Calculated properties

[r2SCAN meta-GGA] RbPbScF6 (Imma, #74): VB1–VB2 splitting = 0.52 eV
[r2SCAN meta-GGA] NaGa(TeO3)2 (Pbca, #61): VB1–VB2 splitting = 0.00 eV
[r2SCAN+rVV10] RbKSbF5 (Cmcm, #63): VB1–VB2 splitting = 0.05 eV
[r2SCAN+rVV10] P (P-3m1): VB1–VB2 splitting = 1.48 eV
[r2SCAN meta-GGA] RbC10 (Im-3, #204): VB1–VB2 splitting = 0.00 eV
[r2SCAN+rVV10] Fr2KYAt6 (Fm-3m, #225): VB1–VB2 splitting = 0.00 eV
[r2SCAN meta-GGA] potassium cyanide (KCN) (R3m, #160): VB1–VB2 splitting = 1.89 eV
[r2SCAN meta-GGA] Li3AgS2 (Ibam, #72): VB1–VB2 splitting = 0.44 eV